Simulation summary

compound; symmetry; theory; remark; result
Al2Sr3As3P; C2; PET-OMat-S (machine-learned potential); -; lowest ω_opt(Γ) (< 0 if imaginary) 55.81 cm^-1
BeMg4S4Te; R3m; PBEsol; without LO-TO splitting; maximum zone-center phonon frequency (no LO-TO splitting) 594 cm^-1
rutile tantalum dioxide; -; r²SCAN; -; bulk modulus 274 GPa
Tl2I3O9; P-1; r²SCAN; -; "C44 14.4 GPa; C55 16.9 GPa; C66 15.7 GPa; C14 0.1 GPa; C15 0.5 GPa; C16 1.9 GPa"